GaIn₃SbP₂As (Cm, #8) | MACE-MPA-0+D3(BJ) (machine-learned potential) | conventional cell volume: 869.9 Å³ | number of atoms in the cell: 32